Computed values

Q: What does r2SCAN+rVV10 give for amorphous 57ZrO$_2$-43MgO (mol%) (remark: a learned potential made the glass)?
A: The density (d) is 4.591 g/cm3, the Young's modulus of elasticity is 128.398 GPa, the mean cation coordination number is 5.659, the mean bond length is 2.086 Å and the energy of formation is -3.395 eV atom⁻¹.